Calculated properties

Within r²SCAN+rVV10, InCsBr₃ in P2₁/c, #14 is found to have a magnetic moment of 0.00 μB per formula unit.
Bi₂IrRhHf₂ in P4̄m2, #115 was studied in r²SCAN+rVV10, where its total magnetic moment per formula unit equals 0.00 μB.
CsPtAlO4 in Pmmn was studied in r²SCAN+rVV10, where its total spin moment equals 0.00 μB per formula unit.
Within HSEsol, cupric fluoride (CuF₂) in Pbca, #61 is found to have a net moment per formula unit of 0.00 μB.
As₄Te₃S₃ in P1̄, #2 was studied in r²SCAN+rVV10, where its total magnetic moment per formula unit equals 0.00 μB.
Within r2SCAN, ZnHgPtGd in F4̄3m, #216 (remark: another spin order may be lower) is found to have a net magnetic moment of 7.25 μB/formula unit.
Within r2SCAN, sodium trioxovanadate(V) (NaVO₃) in R3c, #161 is found to have a total spin moment of 0.00 μB per formula unit.
Within LDA, L10 NiFe in P4/mmm, #123 is found to have a magnetic moment of 3.12 μB per formula unit.
Within PBE, stannite copper manganese tin sulfide (remark: other calculations of this phase find no net moment) is found to have a total spin moment of 4.85 μB/formula unit.
Within PBE, CrLi₂Cl₄ in C2/m, #12 is found to have a total spin moment per formula unit of 0.00 μB.
AgNiB₂Cl₈ in P3̄m1, #164 was studied in PBEsol (remark: another spin order may be lower), where its total magnetic moment equals 1.00 μB per formula unit.
Within AM05, Sn₂NbMn in P2₁, #4 (remark: another spin order may be lower) is found to have a total spin moment of 2.74 μB/formula unit.
Within MS2, perovskite FeRbF₃ (remark: not the ground state) is found to have a net magnetic moment of 0.00 μB per formula unit.
Within r2SCAN, zirconium tungstate (ZrW₂O₈) in C2/c, #15 is found to have a net moment of 0.00 μB/formula unit.
Within r2SCAN, Ta₄Pb₃O₁₃ in R3m, #160 is found to have a magnetic moment per formula unit of 0.00 μB.
Within r2SCAN, L12 Tl₃Y is found to have a total spin moment of 0.00 μB/formula unit.
Within r²SCAN+rVV10, PtK₂S₂ in Immm, #71 is found to have a net magnetic moment of 0.00 μB per formula unit.
Fe₂PO₄F₃ in C2, #5 was studied in PBE, where its magnetic moment equals 0.00 μB/formula unit.
Within HSE06, FeCsO₂ in Pnma, #62 is found to have a magnetic moment per formula unit of 0.00 μB.
Ba₇H₁₂F₂ in P6̄, #174 was studied in r2SCAN, where its total spin moment per formula unit equals 0.00 μB.
Lu₂Pb₄O₇ in Iba2, #45 was studied in r²SCANh, where its net moment per formula unit equals 0.00 μB.
Within r²SCAN+rVV10, dicalcium germanate (Ca₂GeO₄) in Imma, #74 is found to have a total magnetic moment per formula unit of 0.00 μB.
Within r2SCAN, barium metaphosphate (BaP₂O₆) in Pc, #7 is found to have a magnetic moment of 0.00 μB per formula unit.
Within r²SCAN+rVV10, GeSiN₂S in P1̄, #2 is found to have a total spin moment of 0.00 μB/formula unit.
full-Heusler SnFeCo₂ was studied in PBEsol+SOC, where its magnetic moment equals 5.58 μB per formula unit.
Within PBEsol, ZnRhCa₂O₆ in C2/m, #12 (remark: other calculations of this phase find no net moment) is found to have a magnetic moment per formula unit of 2.61 μB.
carbon dioxide (CO₂) in Pa3̄, #205 was studied in r2SCAN, where its magnetic moment equals 0.00 μB per formula unit.
Within r²SCAN+U, FeSrSi₄O₁₀ in P4/ncc, #130 is found to have a net magnetic moment of 4.0 μB/formula unit.
Within r²SCAN+rVV10, HgBaGeS₄ in Ama2, #40 is found to have a total spin moment per formula unit of 0.00 μB.
RbHf3N4 in R-3m was studied in r2SCAN, where its total spin moment equals 0.00 μB/formula unit.
chalcopyrite ZnGeSb₂ in I4̄2d, #122 was studied in r²SCAN+rVV10, where its total magnetic moment per formula unit equals 0.00 μ_B.
Ni2BeSi in Fm-3m was studied in r2SCAN, where its total spin moment per formula unit equals 0.00 μB.